When the Cd(10-10)–ML SnS2 interface is calculated with r2SCAN+rVV10, the vacuum level (VL) shift due to the added sheet is 0.956 eV.